First-principles data

Compound  Space group  Theory  Result
monoclinic FeInCr2O8  C2/m  r²SCAN+U  C11 116 GPa; C12 75.1 GPa; C13 35.6 GPa; C22 230 GPa; C23 77.1 GPa; C33 141 GPa
orthorhombic Ni3OF5  Amm2  r²SCAN+U  C44 12.6 GPa; C55 49.5 GPa; C66 44.0 GPa
tetragonal CaY3Mg4  P4/mmm  r²SCAN  C11 88.2 GPa; C12 -1.1 GPa; C13 31.3 GPa; C33 56.3 GPa; C44 40.8 GPa; C66 12.5 GPa
monoclinic Yb5Pt2  C2/c  r²SCAN  C44 30.8 GPa; C55 32.3 GPa; C66 19.1 GPa; C15 1.8 GPa; C25 -1.6 GPa; C35 0.4 GPa
tetragonal La4YAu5  P4/mmm  r²SCAN  C11 101 GPa; C12 60.2 GPa; C13 61.8 GPa; C33 110 GPa; C44 20.1 GPa; C66 23.7 GPa
Ti3VGa2  Cmmm  r²SCAN  C11 185 GPa; C12 80.0 GPa; C13 106 GPa; C22 199 GPa; C23 79.6 GPa; C33 150 GPa
monoclinic Cu(HSeO3)2·2H2O  P21/c  r²SCAN+rVV10  C46 2.8 GPa
hexagonal Pd6Sn2Se  P-62m  r²SCAN  C11 203 GPa; C12 143 GPa; C13 118 GPa; C33 142 GPa; C44 44.8 GPa
monoclinic K2Mg(CO3)2·4H2O  P21/c  r²SCAN+rVV10  C11 36.9 GPa; C12 28.4 GPa; C13 27.8 GPa; C22 58.4 GPa; C23 33.0 GPa; C33 55.6 GPa
ScHf4P5  R-3m  r²SCAN  C11 245 GPa; C12 72.0 GPa; C13 103 GPa; C33 214 GPa; C44 117 GPa; C14 42.4 GPa
rhombohedral PdAu2In4  R-3m  r²SCAN  C11 91.5 GPa; C12 77.3 GPa; C13 68.6 GPa; C33 138 GPa; C44 30.5 GPa; C14 5.5 GPa
monoclinic Y6As2PSe3  C2/m  r²SCAN  C44 83.2 GPa; C55 46.0 GPa; C66 42.0 GPa; C15 19.5 GPa; C25 -9.5 GPa; C35 -6.5 GPa
monoclinic YSbS3  P21/m  r²SCAN+rVV10  C11 109 GPa; C12 44.9 GPa; C13 47.2 GPa; C22 110 GPa; C23 38.8 GPa; C33 87.0 GPa
hexagonal Ca3As2P  P-62m  r²SCAN+rVV10 and r²SCAN  C11 100 GPa; C12 37.4 GPa; C13 24.9 GPa; C33 114 GPa; C44 35.0 GPa
monoclinic C10H12N6O2  P21/c  r²SCAN+rVV10  C11 23.2 GPa; C12 6.9 GPa; C13 7.2 GPa; C22 32.3 GPa; C23 24.3 GPa; C33 25.6 GPa
NiTiO3  P1  r²SCAN+U  C44 89.3 GPa; C55 90.7 GPa; C66 94.0 GPa; C14 12.8 GPa; C15 0.7 GPa; C16 1.5 GPa
triclinic RuMo2Te4  P1  r²SCAN+rVV10  C44 13.1 GPa; C55 15.1 GPa; C66 16.3 GPa; C14 1.5 GPa; C15 0.1 GPa; C16 -0.3 GPa
Y2Co2Ag  Cmmm  r²SCAN  C44 18.0 GPa; C55 45.1 GPa; C66 18.1 GPa
AuRhS2  R-3m  r²SCAN  C11 151 GPa; C12 64.4 GPa; C13 92.0 GPa; C33 327 GPa; C44 20.0 GPa; C14 -2.5 GPa
monoclinic Lu15YO24  C2  r²SCAN  C44 83.4 GPa; C55 62.9 GPa; C66 81.4 GPa; C15 -0.1 GPa; C25 0.0 GPa; C35 0.0 GPa
C13H12N2O3  P-1  r²SCAN+rVV10  C44 8.6 GPa; C55 9.6 GPa; C66 8.4 GPa; C14 -1.0 GPa; C15 2.2 GPa; C16 1.6 GPa
čejkaite (Na4UO2(CO3)3)  Cc  r²SCAN  C46 0.4 GPa
CaMnGe2O6  C2/c  r²SCAN+U  C11 192 GPa; C12 75.0 GPa; C13 68.3 GPa; C22 125 GPa; C23 64.0 GPa; C33 209 GPa
tetragonal Ti5Co4Ir  P4/mmm  r²SCAN  C11 298 GPa; C12 110 GPa; C13 118 GPa; C33 300 GPa; C44 95.3 GPa; C66 92.9 GPa
ZnMnF6  R-3  r²SCAN+U  C11 69.2 GPa; C12 -5.6 GPa; C13 33.3 GPa; C33 108 GPa; C44 50.8 GPa; C14 -21.1 GPa
monoclinic Ti6C3O2  C2/m  r²SCAN  C11 404 GPa; C12 124 GPa; C13 126 GPa; C22 409 GPa; C23 120 GPa; C33 363 GPa
trigonal K3V5O14  P31m  r²SCAN  C11 139 GPa; C12 74.7 GPa; C13 22.8 GPa; C33 27.0 GPa; C44 13.9 GPa; C15 0.3 GPa
triclinic C6H7Cl2N  P-1  r²SCAN+rVV10  C24 5.0 GPa; C25 -2.0 GPa; C26 3.1 GPa; C34 11.9 GPa; C35 -5.5 GPa; C36 1.0 GPa
monoclinic LiSr2TcN4  P21/m  r²SCAN  C46 -6.1 GPa
TiCo5Al4  P4/mmm  r²SCAN  C11 314 GPa; C12 107 GPa; C13 113 GPa; C33 309 GPa; C44 143 GPa; C66 138 GPa
dolomite-type MgCd(CO3)2  R-3  r²SCAN  C11 233 GPa; C12 89.1 GPa; C13 72.8 GPa; C33 127 GPa; C44 43.6 GPa; C14 17.4 GPa
orthorhombic La2CuAg  Pmc21  r²SCAN  C11 80.0 GPa; C12 39.5 GPa; C13 35.3 GPa; C22 79.9 GPa; C23 48.3 GPa; C33 65.7 GPa